First-principles data

Calculations on electrons in Bi2Ge3Te6 in R-3m with HSE06+SOC yield a thermoelectric power (TEP) at 900 K with doping of 1e+20 per cubic centimetre of -119 μV K⁻¹.

With r2SCAN+SOC, we obtain for holes in rhombohedral MgTe in R3m a thermoelectric power (TEP) at 900 K with doping of 1e+18 per cubic centimetre of 695 μV K⁻¹, a thermoelectric power (TEP) at 900 K with doping of 1e+19 per cubic centimetre of 497 μV K⁻¹, a thermoelectric power (TEP) at 900 K with doping of 1e+20 per cubic centimetre of 301 μV K⁻¹ and a thermoelectric power (TEP) at 900 K with doping of 1e+21 per cubic centimetre of 125 μV K⁻¹.

Calculations on holes in rhombohedral MgIn₂SnO₆ in R3 with r2SCAN+SOC yield a thermoelectric power (TEP) at 900 K with doping of 1e+18 per cubic centimetre of 865 μV K⁻¹, a thermoelectric power (TEP) at 900 K with doping of 1e+19 per cubic centimetre of 666 μV K⁻¹, a thermoelectric power (TEP) at 900 K with doping of 1e+20 per cubic centimetre of 468 μV K⁻¹ and a thermoelectric power (TEP) at 900 K with doping of 1e+21 per cubic centimetre of 270 μV K⁻¹.

Calculations on electrons in tetragonal Cu₃PO₄ in I4̄2m with HSE06+SOC yield a thermoelectric power (TEP) at 900 K with doping of 1e+18 per cubic centimetre of -528 μV K⁻¹, a thermoelectric power (TEP) at 900 K with doping of 1e+19 per cubic centimetre of -334 μV K⁻¹ and a thermoelectric power (TEP) at 900 K with doping of 1e+20 per cubic centimetre of -153 μV K⁻¹.

Calculations on electrons in tetragonal ZnGa₂Se₄ in P4̄2m with r2SCAN+SOC yield a thermoelectric power (TEP) at 900 K with doping of 1e+18 per cubic centimetre of -449 μV K⁻¹, a thermoelectric power (TEP) at 900 K with doping of 1e+19 per cubic centimetre of -264 μV K⁻¹ and a thermoelectric power (TEP) at 900 K with doping of 1e+20 per cubic centimetre of -143 μV K⁻¹.

Calculations on holes in orthorhombic LaTaON₂ in Fmmm with r2SCAN+SOC (remark: The undoped crystal's own electrons and holes change the coefficient by 10 μV/K or more up to 10¹⁹ per cm³ at 900 K, and the second set's often at heavier doping and lower temperature too. Those values hang on the gap, and on giving electrons and holes the same relaxation time. r2SCAN usually makes a gap too narrow. HSE06 gives these bands a gap of 1.60 eV) yield a thermoelectric power (TEP) at 900 K with doping of 1e+18 per cubic centimetre of 230 μV K⁻¹, a thermoelectric power (TEP) at 900 K with doping of 1e+19 per cubic centimetre of 539 μV K⁻¹, a thermoelectric power (TEP) at 900 K with doping of 1e+20 per cubic centimetre of 353 μV K⁻¹ and a thermoelectric power (TEP) at 900 K with doping of 1e+21 per cubic centimetre of 168 μV K⁻¹.

With HSE06+SOC, we obtain for electrons in tetragonal Ba₃In₂O₅Cl₂ in I4/mmm a thermoelectric power (TEP) at 900 K with doping of 1e+18 per cubic centimetre of -508 μV K⁻¹, a thermoelectric power (TEP) at 900 K with doping of 1e+19 per cubic centimetre of -312 μV K⁻¹ and a thermoelectric power (TEP) at 900 K with doping of 1e+20 per cubic centimetre of -133 μV K⁻¹.